First-principles data

Crystal & Space group & Theory & Unit cell volume (Z = 2) [Å³] \\
\hline
Al1 Mn2 Si1 & Immm, no. 71 & DFT-PBEsol & 94.85 \\